| Compound | Symmetry | Method | Result |
|---|---|---|---|
| ZnPtIrO6 | P-31c | DFT (r2SCAN) | root-mean-square displacement of Zn along one axis at 0 K 0.045 Å; root-mean-square displacement of Pt along one axis at 0 K 0.026 Å; root-mean-square displacement of Ir along one axis at 0 K 0.026 Å; root-mean-square displacement of O along one axis at 0 K 0.052 Å |
| ferrous sulphate | Pnma | r2SCAN+U | root-mean-square displacement of Fe along one axis at 0 K 0.046 Å; root-mean-square displacement of S along one axis at 0 K 0.040 Å; root-mean-square displacement of O along one axis at 0 K 0.060 Å |
| Li4UO5 | I4/m | DFT (r2SCAN) | root-mean-square displacement of Li along one axis at 0 K 0.091 Å; root-mean-square displacement of U along one axis at 0 K 0.026 Å; root-mean-square displacement of O along one axis at 0 K 0.061 Å |
| GaZrSbO6 | P42nm | DFT (r2SCAN) | root-mean-square displacement of Ga along one axis at 0 K 0.037 Å; root-mean-square displacement of Zr along one axis at 0 K 0.034 Å; root-mean-square displacement of Sb along one axis at 0 K 0.028 Å; root-mean-square displacement of O along one axis at 0 K 0.053 Å |
| olivine lithium ferrophosphate | - | r2SCAN+U | root-mean-square displacement of Li along one axis at 0 K 0.093 Å; root-mean-square displacement of Fe along one axis at 0 K 0.042 Å; root-mean-square displacement of P along one axis at 0 K 0.040 Å; root-mean-square displacement of O along one axis at 0 K 0.057 Å |
| WRu7 | P-6m2 | DFT (r2SCAN) | root-mean-square displacement of W along one axis at 0 K 0.026 Å; root-mean-square displacement of Ru along one axis at 0 K 0.030 Å |
| Y2Te4O11 | C2/c | DFT (r2SCAN) | root-mean-square displacement of Y along one axis at 0 K 0.037 Å; root-mean-square displacement of Te along one axis at 0 K 0.034 Å; root-mean-square displacement of O along one axis at 0 K 0.060 Å |
| thortveitite (scandium pyrosilicate) | - | DFT (r2SCAN) | root-mean-square displacement of Sc along one axis at 0 K 0.040 Å; root-mean-square displacement of Si along one axis at 0 K 0.040 Å; root-mean-square displacement of O along one axis at 0 K 0.056 Å |
| CdZn3S4 | P-43m | DFT (r2SCAN) | root-mean-square displacement of Cd along one axis at 0 K 0.044 Å; root-mean-square displacement of Zn along one axis at 0 K 0.048 Å; root-mean-square displacement of S along one axis at 0 K 0.050 Å |
| β-HgS | F-43m | r2SCAN+rVV10 | root-mean-square displacement of Hg along one axis at 0 K 0.051 Å; root-mean-square displacement of S along one axis at 0 K 0.055 Å |
| BaNd2PtO5 | P4/mbm | DFT (r2SCAN) | root-mean-square displacement of Ba along one axis at 0 K 0.040 Å; root-mean-square displacement of Nd along one axis at 0 K 0.031 Å; root-mean-square displacement of Pt along one axis at 0 K 0.027 Å; root-mean-square displacement of O along one axis at 0 K 0.061 Å |
| Ba2Ti4O9F2 | C2/m | DFT (r2SCAN) | root-mean-square displacement of Ba along one axis at 0 K 0.037 Å; root-mean-square displacement of Ti along one axis at 0 K 0.040 Å; root-mean-square displacement of O along one axis at 0 K 0.056 Å; root-mean-square displacement of F along one axis at 0 K 0.061 Å |
| silicon monotelluride | Cmc2_1 | r2SCAN+rVV10 | root-mean-square displacement of Si along one axis at 0 K 0.052 Å; root-mean-square displacement of Te along one axis at 0 K 0.044 Å |
| HfRh3B | Pm-3m | DFT (r2SCAN) | root-mean-square displacement of Hf along one axis at 0 K 0.032 Å; root-mean-square displacement of Rh along one axis at 0 K 0.036 Å; root-mean-square displacement of B along one axis at 0 K 0.054 Å |
| ErMn2O5 | Pbam | r2SCAN+U | root-mean-square displacement of Er along one axis at 0 K 0.029 Å; root-mean-square displacement of Mn along one axis at 0 K 0.035 Å; root-mean-square displacement of O along one axis at 0 K 0.052 Å |
| defect chalcopyrite CdAl2Te4 | I-4 | r2SCAN+rVV10 | root-mean-square displacement of Cd along one axis at 0 K 0.047 Å; root-mean-square displacement of Al along one axis at 0 K 0.055 Å; root-mean-square displacement of Te along one axis at 0 K 0.042 Å |